[r²SCAN+rVV10] Y6Si2AsTe3 (C2/m): L* value = 65, a* coordinate in CIELAB color space = 2, b* (CIELAB color) = 2, CIE 1976 a,b chroma = 3
[r2SCAN meta-GGA] LuV2Al20 (Fd-3m): L* value = 85, a* coordinate in CIELAB color space = 0.00, b* (CIELAB color) = 2, CIE 1976 a,b chroma = 2
[r2SCAN meta-GGA] LaMg9Pd3 (C2/m): L* value = 86, a* coordinate in CIELAB color space = -3, b* (CIELAB color) = 10, CIE 1976 a,b chroma = 11
[r²SCAN+rVV10] Sr4AuSb2 (R-3m): L* value = 63, a* coordinate in CIELAB color space = 5, b* (CIELAB color) = -15, CIE 1976 a,b chroma = 16
[r2SCAN meta-GGA] Y3Mg3Ir2Al (P-62m): L* value = 81, a* coordinate in CIELAB color space = 2, b* (CIELAB color) = 0.00, CIE 1976 a,b chroma = 2
[r2SCAN meta-GGA] ScHfCuGa (F-43m): L* value = 75, a* coordinate in CIELAB color space = 3, b* (CIELAB color) = 3, CIE 1976 a,b chroma = 4
[r2SCAN meta-GGA] MgPd2Al9 (I4_1/amd): L* value = 88, a* coordinate in CIELAB color space = -1, b* (CIELAB color) = 1, CIE 1976 a,b chroma = 2
[r2SCAN meta-GGA] RhCu8 (I4/mmm): L* value = 84, a* coordinate in CIELAB color space = 0.00, b* (CIELAB color) = 4, CIE 1976 a,b chroma = 4
[r2SCAN meta-GGA] Nb5B2S2 (Cmce): L* value = 76, a* coordinate in CIELAB color space = 2, b* (CIELAB color) = -1, CIE 1976 a,b chroma = 2
[r2SCAN meta-GGA] Pd2PtAg (R-3m): L* value = 84, a* coordinate in CIELAB color space = 2, b* (CIELAB color) = 2, CIE 1976 a,b chroma = 3
[r²SCAN+rVV10] PtAsTe4 (C2/m): L* value = 87, a* coordinate in CIELAB color space = 1, b* (CIELAB color) = 1, CIE 1976 a,b chroma = 1
[r2SCAN meta-GGA] Sr3Zn4In2 (C2/m): L* value = 81, a* coordinate in CIELAB color space = -1, b* (CIELAB color) = 12, CIE 1976 a,b chroma = 12
[r2SCAN meta-GGA] Cu7Zn (Fm-3m): L* value = 87, a* coordinate in CIELAB color space = 3, b* (CIELAB color) = 11, CIE 1976 a,b chroma = 11
[r2SCAN meta-GGA] V4CrRu3 (Pmmm): L* value = 83, a* coordinate in CIELAB color space = -2, b* (CIELAB color) = -1, CIE 1976 a,b chroma = 2
[r2SCAN meta-GGA] Ca2YSnN (P4/mmm): L* value = 67, a* coordinate in CIELAB color space = 0.00, b* (CIELAB color) = -1, CIE 1976 a,b chroma = 1
[r2SCAN meta-GGA] IrGa2Sn (Cmcm): L* value = 78, a* coordinate in CIELAB color space = 1, b* (CIELAB color) = 0.00, CIE 1976 a,b chroma = 1